{"compound": "tetragonal GaNiPt2", "space_group": "P4/mmm, no. 123", "method": "r2SCAN", "unit cell volume (Z = 1) [Å³]": 55.09}
{"compound": "tetragonal Au3TiZn2", "space_group": "P4/mmm, no. 123", "method": "PBEsol", "unit cell volume (6 atoms) [Å³]": 94.45}
{"compound": "tetragonal CFeMgRu2", "space_group": "P4/mmm, no. 123", "method": "r2SCAN", "unit cell volume [Å³]": 63.05, "number of atoms in the cell": 5}
{"compound": "monoclinic Hg2P2Se6", "space_group": "C2/c, no. 15", "method": "r²SCAN+rVV10", "unit cell volume (160 atoms) [Å³]": 4350}
{"compound": "tetragonal perovskite BaO3Ti", "method": "PBEsol", "unit cell volume [Å³]": 63.28, "number of atoms in the cell": 5, "volume per atom [Å³]": 12.66}
{"compound": "SrCu2O3", "space_group": "Cmmm", "method": "PBE", "unit cell volume (Z = 2) [Å³]": 163.8, "volume per atom [Å³]": 13.65}
{"compound": "orthorhombic Al3AsGaP2Sb", "space_group": "Pmm2, no. 25", "method": "PET-MAD-S 1.6+D3(BJ) (machine-learned potential)", "unit cell volume [Å³]": 182.2, "number of formula units Z": 1}
{"compound": "trigonal As2CaCd2", "space_group": "P-3m1, no. 164", "method": "PET-OMAD-S (machine-learned potential)", "unit cell volume [Å³]": 117.3, "number of atoms in the cell": 5, "volume per atom [Å³]": 23.47}
{"compound": "tetragonal O6Pb2TiZr", "space_group": "I4/m, no. 87", "method": "MACE-MPA-0 (machine-learned potential)", "unit cell volume (20 atoms) [Å³]": 271.0, "volume per atom [Å³]": 13.55}
{"compound": "trigonal In6NP3Sb2", "space_group": "P3m1, no. 156", "method": "PBEsol", "unit cell volume [Å³]": 317.1, "number of formula units Z": 1}
{"compound": "monoclinic AsBiCs2LiNa3", "space_group": "Pm, no. 6", "method": "PBEsol", "unit cell volume (Z = 1) [Å³]": 277.8}
{"compound": "KReO4", "space_group": "I41/a", "method": "r²SCAN+rVV10", "unit cell volume [Å³]": 391.2, "number of atoms in the cell": 24, "volume per atom [Å³]": 16.30}
{"compound": "monoclinic Co3FeMnNi2Pt", "space_group": "P2/m, no. 10", "method": "PET-OMat-S (machine-learned potential)", "unit cell volume [Å³]": 94.55, "number of atoms in the cell": 8}
{"compound": "Ga2Al3P5", "space_group": "C2", "method": "PET-OMat-S (machine-learned potential)", "unit cell volume (20 atoms) [Å³]": 417.6}
{"compound": "α-CoI2", "space_group": "P-3m1", "method": "optB88-vdW", "unit cell volume [Å³]": 84.33, "number of formula units Z": 1}
{"compound": "rhombohedral Fe5Mn2", "space_group": "R-3m, no. 166", "method": "MACE-MPA-0 (machine-learned potential)", "unit cell volume (hexagonal axes, 21 atoms) [Å³]": 228.4, "volume per atom [Å³]": 10.88}